At the r²SCAN+rVV10 level, recoil-free γ-ray resonance absorption by neptunium-237 in NpAu2Br6 (#15) shows an isomer shift against NpAl2 (Np) of -1 mm/s.
According to r²SCAN+rVV10, the 237Np Mössbauer spectrum of Rb2Pd2NpSe4 (C2/m) has an isomer shift against NpAl2 (Np) of 6 mm/s.
At the r2SCAN level, the 237Np Mössbauer spectrum of TlNpTiCl6 (P-31c) shows an isomer shift against NpAl2 (Np) of 30 mm/s.